Sr6NiPt (P-31c); r²SCAN; energy above the ground-state hull: 56 meV/atom; crystal binding energy relative to isolated atoms: 2.89 eV atom⁻¹; electronic density of states at the Fermi level N(E<sub>F</sub>): 0.63 per eV per atom; bare electronic specific heat coefficient γ: 11.84 mJ/(mol K²); theoretical density: 3.86 g/cm^3; formation energy E<sub>f</sub> calculated with spin–orbit coupling (SOC): -0.238 eV atom⁻¹